Simulation summary

15R-ZnS, substitutional In on the Zn site (In(Zn)), 3a (0, 0, 0.4)
functional: DD-RSH-CAM
remark: further charges may be stable
transition level (1+/1-) above Ev: 3.68 eV
transition level (1+/1-) below Ec: 0.46 eV

Ag2ZnSnS4 [I-42m], Ag vacancy
functional: HSE06
remark: further charges may be stable
transition level (1+/1-) above Ev: 0.13 eV
transition level (1+/1-) below Ec: 1.21 eV

Mg₂ZnP₂ [P3m1], P antisite on the Zn site (P(Zn))
functional: r²SCAN with HSE06 band edges
triple acceptor level (2-/3-) above Ev: 0.89 eV
triple acceptor level (2-/3-) below Ec: 0.76 eV

ordered Hf₀.₈₇₅Zr₀.₁₂₅O₂ [P-1], substitutional Nb on the Hf site (Nb(Hf)), on the 2i (0.33, 0.09, 0.97) site
functional: r²SCAN with HSE06 band edges
acceptor level (0/1-) above Ev: 4.23 eV

Li₂SnSe₃ [Cc], Sn-site vacancy (V(Sn))
functional: r²SCAN+rVV10 with HSE06 band edges
double donor level (2+/1+) above Ev: 0.46 eV
double donor level (2+/1+) below Ec: 1.75 eV
donor level (1+/0) above Ev: 0.92 eV
donor level (1+/0) below Ec: 1.29 eV
transition level (0/2-) above Ev: 1.47 eV
transition level (0/2-) below Ec: 0.73 eV

Ag₂SnTe₂Se [Cmc2₁], substitutional N on the Se site (N(Se))
functional: HSE06
acceptor level (0/1-) above Ev: 0.08 eV
acceptor level (0/1-) below Ec: 0.45 eV

PtSnTe [Pca21], As on Te's site
functional: r²SCAN with HSE06 band edges
acceptor level (0/1-) above Ev: 0.00 eV
acceptor level (0/1-) below Ec: 0.16 eV

KPO3 [P21/c], Ca on K's site, site 4e at 0.23 0.08 0.88
functional: HSE06
transition level (1+/1-) above Ev: 5.42 eV
transition level (1+/1-) below Ec: 1.61 eV

bulk Janus 2H-MoSeS, substitutional F on the S site (F(S))
functional: HSE06
donor level (1+/0) above Ev: 0.55 eV
donor level (1+/0) below Ec: 0.81 eV

GeO [Pca2₁], O self-interstitial (Oᵢ)
functional: HSE06
remark: further charges may be stable
transition level (0/2-) above Ev: 1.49 eV
transition level (0/2-) below Ec: 1.22 eV

ordered AgIn₀.₅Ga₀.₅S₂ [I-4], substitutional Cr on the Ga site (Cr(Ga))
functional: r²SCAN with HSE06 band edges
remark: further charges may be stable
donor level (1+/0) above Ev: 0.81 eV
donor level (1+/0) below Ec: 1.02 eV
acceptor level (0/1-) above Ev: 1.72 eV
acceptor level (0/1-) below Ec: 0.11 eV

ZnCN₂ [I-42d], substitutional Li on the Zn site (Li(Zn))
functional: DD-RSH-CAM
remark: further charges may be stable
double donor level (2+/1+) above Ev: 0.57 eV
double donor level (2+/1+) below Ec: 5.72 eV
donor level (1+/0) above Ev: 1.33 eV
donor level (1+/0) below Ec: 4.96 eV
acceptor level (0/1-) above Ev: 1.50 eV
acceptor level (0/1-) below Ec: 4.79 eV

SrCa₅S₆ [C2/m], Ca-site vacancy (V(Ca)), at (x, y, z) = (0, 0.33, 0), Wyckoff 4g
functional: r²SCAN with HSE06 band edges
transition level (2+/1-) above Ev: 0.65 eV
transition level (2+/1-) below Ec: 2.78 eV
double acceptor level (1-/2-) above Ev: 0.85 eV
double acceptor level (1-/2-) below Ec: 2.58 eV

Ge₃O₄ [P4₂/mbc], O-site vacancy (V(O)), at (x, y, z) = (0.33, 0.83, 0.25), Wyckoff 8g
functional: DD-RSH-CAM
remark: further charges may be stable
double donor level (2+/1+) above Ev: 1.13 eV
double donor level (2+/1+) below Ec: 2.74 eV
donor level (1+/0) above Ev: 1.83 eV
donor level (1+/0) below Ec: 2.04 eV
acceptor level (0/1-) above Ev: 2.62 eV
acceptor level (0/1-) below Ec: 1.25 eV

rutile SnO₂ [P4₂/mnm], substitutional C on the O site (C(O))
functional: HSE06
remark: C_O(+6) may not be converged; C_O(+4) may not be converged; the host may rearrange around C_O(+4); the host may rearrange around C_O(+6)
transition level (6+/4+) above Ev: 1.13 eV
transition level (6+/4+) below Ec: 1.71 eV

Tb2Ti2O5S2 [I4/mmm], Al on Ti's site
functional: HSE06
remark: 4f levels left out
acceptor level (0/1-) above Ev: 0.00 eV
acceptor level (0/1-) below Ec: 1.89 eV

amorphous lanthanum-silicon-oxygen (18.2 at.% La, 18.2 at.% Si and 63.6 at.% O), substitutional C on the O site (C(O)), avg. over sites
functional: HSE06
remark: this method failed its lab check; a learned potential made the glass
double acceptor level (1-/2-) above Ev: 3.75 eV
double acceptor level (1-/2-) below Ec: 2.09 eV
transition level (1+/1-) above Ev: 3.24 eV
transition level (1+/1-) below Ec: 2.59 eV
transition level (0/2-) above Ev: 3.56 eV
transition level (0/2-) below Ec: 2.27 eV

monoclinic HfO2 [P21/c], Si on Hf's site next to interstitial Cu
functional: PBE0
triple donor level (3+/2+) above Ev: 1.02 eV
double donor level (2+/1+) above Ev: 2.92 eV
donor level (1+/0) above Ev: 4.51 eV
acceptor level (0/1-) above Ev: 4.85 eV

NaNO [P2₁/c], substitutional C on the O site (C(O)), 4e Wyckoff site, (x, y, z) = (0.27, 0.55, 0.18)
functional: r²SCAN with HSE06 band edges
double donor level (2+/1+) above Ev: 0.30 eV
double donor level (2+/1+) below Ec: 4.59 eV
donor level (1+/0) above Ev: 1.34 eV
donor level (1+/0) below Ec: 3.56 eV
acceptor level (0/1-) above Ev: 3.77 eV
acceptor level (0/1-) below Ec: 1.13 eV

CuAlGeS₄ [I-4], substitutional Si on the Al site (Si(Al))
functional: DD-RSH-CAM
remark: further charges may be stable
transition level (1+/1-) above Ev: 2.87 eV
transition level (1+/1-) below Ec: 0.80 eV
transition level (1-/3-) above Ev: 3.46 eV
transition level (1-/3-) below Ec: 0.22 eV

ordered AlSb₀.₂₅As₀.₇₅ [P-43m], substitutional O on the Sb site (O(Sb))
functional: DD-RSH-CAM
donor level (1+/0) above Ev: 1.38 eV
donor level (1+/0) below Ec: 0.09 eV
acceptor level (0/1-) above Ev: 1.39 eV
acceptor level (0/1-) below Ec: 0.09 eV

Ca₃WO₆ [R-3], H in an interstitial position (Hᵢ)
functional: DD-RSH-CAM
donor level (1+/0) above Ev: 4.90 eV
donor level (1+/0) below Ec: 1.55 eV
acceptor level (0/1-) above Ev: 5.92 eV
acceptor level (0/1-) below Ec: 0.53 eV

CaZn(CO₃)₂ [R-3], O-site vacancy (V(O))
functional: DD-RSH-CAM
double acceptor level (1-/2-) above Ev: 8.22 eV
double acceptor level (1-/2-) below Ec: 0.75 eV

anatase (TiO₂), F–N defect pair (F(O)–N(O))
functional: r2SCAN
remark: F_O–N_O(+6) has rearranged away from the named sites; F_O–N_O(+6) may not be converged
transition level (6+/0) above Ev: 1.26 eV